formula; space group; method; compression modulus [GPa]
β-CsBiS2; P21/c; r2SCAN+rVV10; 22
BiSb5Se9; P31m; PET-MAD-S 1.6+D3(BJ) (machine-learned potential); 34
HfAu4; I4/m; r²SCAN; 163
HgCd5O6; C2/m; r²SCAN; 145
ZrSeS; P2_1/m; r2SCAN+rVV10; 34
Hf3ZrN; Cm; r²SCAN; 137
CoSn; R-3m; r²SCAN; 62
La4As3S; Cmmm; r2SCAN+rVV10; 75
ScAu2Zn2Ga2; R-3m; r²SCAN; 105
Li4Ba3SrP4; C2/m; PET-OMAD-S (machine-learned potential); 39
Ba8As5Cl; I-4; r2SCAN+rVV10; 32
BaZnOSe; P6_3mc; GGA-PBEsol; 56